Computed values

Compound, Symmetry, Method, Result
monoclinic As3 Ga4 Sb1, Cm, GFN1-xTB (tight binding), unit cell volume 404.5 Å³; number of formula units Z 2; volume per atom 25.28 Å³
UIr3, Pm-3m, DFT-r2SCAN, volume of the unit cell 65.40 Å³; number of atoms in the cell 4